In2HgGeAs4 [I-42m] was studied in DFT-r2SCAN, where its unit cell volume (16 atoms) equals 431.0 Å³. Within DFT-r2SCAN, chalcopyrite ZnGeAs2 is found to have a unit cell volume of 361.0 Å³ and a number of atoms in the cell of 16. VIn2Zn3O8F [Cmc21] was studied in DFT-HSE06, where its unit cell volume (Z = 4) equals 703.2 Å³ and its volume per atom equals 11.72 Å³. Within DFT-r2SCAN, copper tantalum telluride (Cu3TaTe4) [Pc] is found to have a unit cell volume (16 atoms) of 392.5 Å³ and a volume per atom of 24.53 Å³. Within DFT-HSE06, hafnium tantalum titanium oxide (Hf2TaTiO8) [C222] is found to have a unit cell volume (Z = 2) of 318.8 Å³. Within PET-OMat-S (machine-learned potential), cesium mercury molybdenum sulfide (CsHgMoS4) [F-43m] is found to have a unit cell volume of 1453 Å³ and a number of formula units Z of 4. Ac3CmZr4O14 [R-3m] was studied in DFT-r2SCAN, where its unit cell volume (hexagonal axes) equals 978.8 Å³ and its number of atoms in the cell equals 66. Within DFT-r2SCAN, MgGa2O4 [Pnma] is found to have a unit cell volume of 265.6 Å³, a number of formula units Z of 4 and a volume per atom of 9.486 Å³.